MACE-MPA-0 (machine-learned potential) predicts that Fe3IrPd2Rh2 [Fmmm, orthorhombic] (remark: without LO-TO splitting) has a maximum zone-center phonon frequency (no LO-TO splitting) of 235 cm⁻¹.